First-principles data

compound & space group & theory & result \\
\hline
Li₂Pd₃SO₈ & R-3m & r²SCAN+rVV10 & cell volume V (hexagonal axes, 42 atoms) 455.6 Å³ \\
CoNiC2 & P4/mmm & MACE-MPA-0 (machine-learned potential) & cell volume 31.06 Å³; number of formula units Z 1 \\
Tl₂MgF₄ & I4/mmm & rev-vdW-DF2 & unit cell volume 232.3 Å³; number of atoms in the cell 14; volume per atom 16.59 Å³ \\
RbK₂NaBr₄ & P2/m & PBEsol & cell volume 274.1 Å³; number of formula units Z 1 \\
Mn3FeCo4 & P4/mmm & PET-OMat-S (machine-learned potential) & cell volume V (Z = 1) 93.24 Å³ \\
CaGe₂S₅ & Fd-3m & r²SCAN+rVV10 & volume of the conventional unit cell (128 atoms) 3021 Å³; volume per atom 23.60 Å³ \\
Sc3P & Pnma & r²SCAN & unit cell volume 330.2 Å³; number of atoms in the cell 16; volume per atom 20.64 Å³ \\
Y₂Cu₂Ga & Cmmm & r²SCAN & unit cell volume (Z = 2) 198.7 Å³ \\
CuCoO₂ & C2/m & r²SCAN+U & conventional cell volume (8 atoms) 79.20 Å³ \\
Ba₃La₂Al₂O₇(O₂)₂ & I4/mmm & r²SCAN & unit cell volume 499.0 Å³; number of formula units Z 2 \\
A15 W₃Si & Pm-3n & rev-vdW-DF2 & volume of the conventional unit cell (Z = 2) 119.4 Å³ \\
Nb₂Tc₂C₃ & C2/m & r²SCAN & cell volume V (14 atoms) 166.9 Å³; volume per atom 11.92 Å³ \\
In₂AlN₂P & P3m1 & AM05 & cell volume V 204.4 Å³; number of formula units Z 2 \\
Rh5Pb & R32 & PBEsol & conventional cell volume (hexagonal axes, 18 atoms) 267.8 Å³ \\
CdAlInS₂Te₂ & C2 & PBEsol & unit cell volume 399.6 Å³; number of formula units Z 2 \\
RbLiS & P-6m2 & PBEsol & volume of the conventional unit cell (Z = 1) 72.95 Å³; volume per atom 24.32 Å³ \\
Ag₅SiTe₆ & C2/m & r²SCAN+rVV10 & volume of the conventional unit cell (Z = 2) 584.2 Å³; volume per atom 24.34 Å³ \\
Sc₄Co₃Ru & P4/mmm & r²SCAN & unit cell volume 125.9 Å³; number of formula units Z 1; volume per atom 15.74 Å³ \\
sulfur(IV) chloride & R3m & r²SCAN+D4 & cell volume V (hexagonal axes, Z = 3) 409.5 Å³ \\
ZrTiGe₂Si₂ & C2 & PBEsol & cell volume V 190.2 Å³; number of atoms in the cell 12 \\
TlW3Te3 & P63/m & r²SCAN+rVV10 & cell volume V 364.8 Å³; number of atoms in the cell 14 \\
manganese monosulfide & R-3m & CHGNet 0.3.0 (machine-learned potential) & volume of the unit cell (hexagonal axes) 102.3 Å³; number of formula units Z 3 \\
AlBN₂ & P-6m2 & MACE-MPA-0+D3(BJ) (machine-learned potential) & unit-cell volume 45.13 Å³; number of formula units Z 1 \\
Zr₃TiO₈ & I-42m & HSE06 & volume of the unit cell 263.6 Å³; number of formula units Z 2; volume per atom 10.98 Å³ \\